DFT-r2SCAN run on B4CaCo4La [P4/mmm] finished: electric field gradient Vzz at Ca = -3.62 ×10²¹ V/m², asymmetry parameter η of the Ca EFG tensor = 0.00, magnitude of CQ(Ca) = 3.57 MHz, max. NQR freq. (Ca) = 0.766 MHz, electric field gradient Vzz at La = -25.0 ×10²¹ V/m², asymmetry parameter η of the La EFG tensor = 0.00